Computed values

compound & space group & functional & remark & result \\
\hline
cubic CdSe & F-43m, No. 216 & Stillinger-Weber (force field) & - & conventional cell volume (Z = 4) 221.4 Å³ \\
InCuAgY & Imm2, No. 44 & r²SCAN+D3(BJ)-ATM+SOC & - & conventional cell volume 154.3 Å³; number of formula units Z 2; volume per atom 19.29 Å³ \\
Pt2Ag2Mo3W & Pmm2, No. 25 & PBE & - & conventional cell volume (8 atoms) 127.1 Å³ \\
Cd2PbSSe2 & Imm2, No. 44 & PET-OMat-S (machine-learned potential) & - & conventional cell volume (12 atoms) 382.9 Å³ \\
PtSnO4 & P2/m, No. 10 & MACE-MPA-0 (machine-learned potential) & doubtful & conventional cell volume (Z = 1) 72.27 Å³ \\
Ni2CoMnB2 & Fmm2, No. 42 & MACE-MPA-0 (machine-learned potential) & - & conventional cell volume (24 atoms) 211.9 Å³ \\
Zn3MgO4 & Pmc2_1, No. 26 & r2SCAN & - & conventional cell volume 189.7 Å³; number of formula units Z 2 \\
Mg6La2SiGe & Amm2, No. 38 & r2SCAN & - & conventional cell volume (20 atoms) 488.5 Å³ \\
BN & Fmm2, No. 42 & rev-vdW-DF2 & - & conventional cell volume 72.11 Å³; number of atoms in the cell 8 \\
Ag3Pt3Ir3Ni & R-3m, No. 166 & r2SCAN & - & conventional cell volume (hexagonal axes, Z = 6) 906.0 Å³ \\
BSiPN4 & R3 & PBEsol+D3 & - & conventional cell volume (hexagonal axes, Z = 3) 250.0 Å³ \\
Rb3KAg2H6 & P-3m1 & r2SCAN & - & conventional cell volume 276.6 Å³; number of formula units Z 1 \\